DFT results

crystal & theory & effective hole mass m$_{h}$* along the direction of largest mass [m_0] & energy separation between the highest and second-highest valence bands at the VBM k-point [eV] & closest approach in energy of the top valence band to the next lower band around the VBM [eV] & depth of the highest opposite-spin valence state below the valence band maximum [eV] \\
\hline
ilmenite-type magnesium metagermanate & DFT-r2SCAN & 4.85 & 0.12 & 0.01 & 0.00 \\